GePt7 [Fm-3m] by r²SCAN → unit cell volume (32 atoms) 489.5 Å³
C2TaTi2 [C2/c] by r²SCAN+SOC → unit cell volume (20 atoms) 249.1 Å³
kurgantaite (SrCaB5O9Cl·H2O) by r²SCAN → unit cell volume (Z = 1) 208.4 Å³, volume per atom 10.42 Å³
Na2SrMnV2O8 [P21/c] by r²SCAN+U → unit cell volume 734.7 Å³, number of formula units Z 4
B20 RhGe [P213] by GGA-PBEsol → unit cell volume 113.8 Å³, number of atoms in the cell 8
orthorhombic LaO3Y [Pnma] by HSE → unit cell volume 303.6 Å³, number of atoms in the cell 20
alpha-CoO6V2 by r²SCAN+U → unit cell volume 201.1 Å³, number of formula units Z 2
Al2AsN [P3m1] by GGA-PBEsol → unit cell volume (4 atoms) 63.91 Å³
B2 AlNi [Pm-3m] by GGA-PBE → unit cell volume 24.21 Å³, number of formula units Z 1
Ge3Se3SnTe [P4/mmm] by MACE-MPA-0 (machine-learned potential) → unit cell volume 200.7 Å³, number of atoms in the cell 8
C4Ti2WZr [C2/m] by HISS → unit cell volume 168.9 Å³, number of formula units Z 2
CoF6Mn [R-3] by HSE (remark: not the ground state) → unit cell volume (hexagonal axes) 303.9 Å³, number of atoms in the cell 24
SrZn5 [P6/mmm] by GGA-PBEsol → unit cell volume (Z = 1) 113.6 Å³
B2NP [Cmm2] by GFN1-xTB (tight binding) → unit cell volume 101.9 Å³, number of atoms in the cell 8
Al2As3Ga2Sb [P3m1] by r²SCAN → unit cell volume (8 atoms) 194.3 Å³, volume per atom 24.28 Å³
AlGaN2 [P3m1] by GGA-PBEsol → unit cell volume 43.68 Å³, number of atoms in the cell 4